SevenNet-0+D3(BJ) (machine-learned potential) predicts that a nanosheet of ZrOTe (P4/nmm) (layer count 1) has an energy of cleavage of 0.7 J/m2. r2SCAN gives pyrochlore gadolinium ruthenate a rate of change of the band gap with pressure of -3.3 meV/GPa, a theoretical dE_g/d ln V of 0.68 eV, a theoretical rate of change of the minimum vertical gap with the natural logarithm of volume of 0.20 eV, a normalized volume derivative of the magnetic moment, (V/M)(dM/dV) of 0.11 and a bulk modulus of elasticity of 206 GPa. r2SCAN+U shifted to the HSE06 gap predicts that NpCoBa2O6 (Fm-3m) has an energy at which direct absorption first reaches 10 per micrometre of 3.47 eV, a direct-transition absorption coefficient α(589 nm) of 0.00 per μm and an ideal PCE at 0.5 μm absorber thickness (direct transitions only) of 1.6 %. r2SCAN with spin–orbit coupling predicts that PtPd4CrP (P4/mmm) has a μ₀M_spin of 0.40 T. r2SCAN gives RhFe4Zr5 (P4/mmm) a theoretical bandgap energy of 0.0 eV. r2SCAN gives Ac3Cu2AlO9 (P-3m1) an electron effective mass m_n* (density of states) of 1.8 m_0, an effective DOS N_c (T = 300 K) of 5.8e+19 cm^-3, a separation between the lowest conduction band and the next one of the same spin of 0.74 eV, a valence-band hole effective mass of 2.1 m_0, a hole DOS effective mass of 6.4 m_0 and an effective density of states for holes at T = 300 K of 4e+20 cm^-3. HSE06 gives Mg vacancy in CaMg(AsO4)F (C2/c) a (3+/2+) CTL above the VBM of 0.57 eV, a (3+/2+) CTL below the CBM of 5.75 eV, a (2+/2−) CTL above the VBM of 1.71 eV and a (2+/2−) CTL below the CBM of 4.61 eV. r2SCAN with spin–orbit coupling predicts that shandite SnInCo3S2 (remark: The undoped crystal's own electrons and holes change the coefficient by 10 μV/K or more up to 10¹⁹ per cm³ at 300 K, up to 10²⁰ at 600 K and up to 10²¹ at 900 K, and the second set's often at heavier doping and lower temperature too. Those values hang on the gap, and on giving electrons and holes the same relaxation time. r2SCAN usually makes a gap too narrow. HSE06 gives these bands a gap of 0.62 eV) has an intrinsic Seebeck coefficient at 300 K of 142 μV/K, an intrinsic Seebeck coefficient at 600 K of 70 μV/K and an intrinsic Seebeck coefficient at 900 K of 33 μV/K. r2SCAN gives Ti2Ge (P-62m) a shear modulus G of 81 GPa and an elastic modulus of 205 GPa. r2SCAN gives a (0 0 1)-oriented orthorhombic lanthanum scandate surface (Pnma) (terminated by 2 O, with O beneath) an occupied surface-state energy referenced to the valence band top of 0.10 eV, an onset of empty surface states below the bulk CB edge of 0.24 eV and an average surface stress (f_xx + f_yy)/2 (positive in tension) of 2.7 N/m. r2SCAN+rVV10 gives Ga7Li2 (Cm) a bulk elastic modulus of 56 GPa. r2SCAN gives TaCa3O6 (R-3) (remark: metallic, and in good metals electrons carry most of the heat) a bulk modulus divided by modulus of rigidity of 2.80, a longitudinal wave velocity of 5.94 km s⁻¹, a S-wave velocity V_S of 2.92 km s⁻¹, a mean sound speed of 3.28 km s⁻¹, a T_Debye of 402 K and a theoretical minimum κ_L of 1.1 W m-1 K-1. r2SCAN+U+rVV10 gives Ta2CoF12 (P-1) a lattice vibrational free energy at 50 K of 55 meV/atom, a lattice vibrational free energy at 100 K of 52 meV/atom, a lattice vibrational free energy at 200 K of 38 meV/atom, a lattice vibrational free energy at 298 K of 16 meV/atom, a lattice vibrational free energy at 600 K of -91 meV/atom and a lattice vibrational free energy at 1000 K of -289 meV/atom. PBEsol predicts that AgCu4Al3 (P3m1) has a softest optical mode frequency at q = 0 (negative if unstable) of 38.55 cm^-1, an e-ph resistivity at 300 K (I ∥ ab) of 13.28 uOhm cm, a c-axis resistivity due to electron-phonon scattering at 300 K of 7.794 uOhm cm, an electron-phonon coupling parameter of 0.318 and a mean free path l_e of conduction electrons at 300 K of 14.03 nm. r2SCAN predicts that CuZrSiAs (P4/nmm) has a shear modulus G of 83 GPa and an elastic modulus of 206 GPa. r2SCAN with spin–orbit coupling predicts that VMg2N3 (Cmc21) has a r2SCAN+SOC band gap of 2.20 eV. r2SCAN gives AlPd3 (I4/mcm) a Re(ε) at 633 nm of -3.1 and an Im(ε) at 633 nm of 23. r2SCAN+rVV10 with HSE06 band edges gives LiCoO2(0001) contacted by PtSe2(0001) (remark: this method failed a lab check: a barrier's change between two metals on one substrate) a Schottky barrier height for electrons of 2.51 eV and a Schottky barrier height for holes of 1.75 eV. r2SCAN predicts that SrPd2AsH (Cmcm) has an ε″ (interband, 3 eV) of 8.3 and an ε″ (interband, 5 eV) of 5.3. r2SCAN predicts that Al2CoFe2B2 (Cmmm) has a boron 2p occupation number per atom of 2.7 and a B 2p-band center vs. E_F (occupied states) of -6.14 eV. r2SCAN predicts that Mg2HfZn9 (R-3m) has a distance between nearest zinc atoms of 2.52 Å, a NN Mg–Zn separation of 2.92 Å and a NN Hf–Zn separation of 2.96 Å. r2SCAN+rVV10 predicts that C4H3N2O3PZn (P21/c) has a bulk modulus divided by modulus of rigidity of 2.11, a longitudinal wave velocity of 4.41 km s⁻¹, a S-wave velocity V_S of 2.38 km s⁻¹, a mean sound speed of 2.65 km s⁻¹, a T_Debye of 361 K and a theoretical minimum κ_L of 1.1 W m-1 K-1. r2SCAN+rVV10 gives GaGe3Sb (Imma) a shear modulus G of 41 GPa and an elastic modulus of 100 GPa. r2SCAN+rVV10 gives C5H12F5N2P (Cc) a nitrogen 2p occupation number per atom of 3.1, an occupied N 2p band center relative to the valence band maximum of -4.76 eV, a fluorine 2p occupation number per atom of 5.6 and an occupied F 2p band center relative to the valence band maximum of -4.96 eV. r2SCAN predicts that MgZn2Al2O6 (R3m) has an ε_s of 10. r2SCAN gives BiCo2Ho5 (I4/mcm) (remark: 4f levels left out) a density of states at the Fermi level with spin-orbit coupling of 0.62 per eV per atom. PBEsol predicts that SnPdEr (P-62m) has a ρ of 10.30 g/cm³, an avg. NN distance r_NN of 2.851 Å, a lattice parameter a of 7.534 Å, a c-axis length of 3.860 Å and an average distance from the Er site to its 11 nearest neighbors of 3.143 Å. Experimentally, it has a = 7.43, c = 3.94 Å (Fe2P type). r2SCAN+rVV10 predicts that I4/m Ti5Se4(100) on F-43m BeS(110) (remark: this method failed a lab check: work of separation) has an ideal work of separation (W_sep) of 0.709 J/m2. r2SCAN+U shifted to the HSE06 gap predicts that Mn6OF11 (C2) has an index of refraction at 589 nm along a principal axis tilted 7° from a of 0.99, a refractive index (589 nm, nearly ⊥ ab plane) of 1.57 and a refractive index for 589 nm light polarised parallel to the b-axis of 3.09. r2SCAN+U predicts that WCoSrBaO6 (R3m) (remark: has imaginary modes; without LO-TO splitting) has a maximum zone-center phonon frequency (no LO-TO splitting) of 838 cm^-1. r2SCAN gives InPF6 (R-3m) a position of the strongest infrared absorption band of 792 cm^-1, a maximum IR mode intensity of 1257 km/mol, a total IR intensity of 2587 km/mol and a highest polar longitudinal optical phonon frequency of 898 cm^-1. r2SCAN+rVV10 predicts that ErSm2Rb3Te6 (C2/m) (remark: 4f levels left out) has a ΔE_hull of 1 meV/atom and a ρ of 5.53 g/cm³.